Simulation summary

Pd8Si2Se (C2/m); DFT (r2SCAN); reflectance at 450 nm 51 %; reflectance at 550 nm 54 %; reflectance at 633 nm 57 %; reflectance at 650 nm 57 %
GaZr4Se8 (R-3m); r2SCAN+rVV10; reflectance at 450 nm 34 %; reflectance at 550 nm 45 %; reflectance at 633 nm 37 %; reflectance at 650 nm 36 %
Sc2MgRh5Si2 (P4/mbm); DFT (r2SCAN); reflectance at 450 nm 41 %; reflectance at 550 nm 52 %; reflectance at 633 nm 59 %; reflectance at 650 nm 60 %
K4NaMg3F12 (Im-3m); DFT (r2SCAN); reflectance at 450 nm 2 %; reflectance at 550 nm 2 %; reflectance at 633 nm 1 %; reflectance at 650 nm 1 %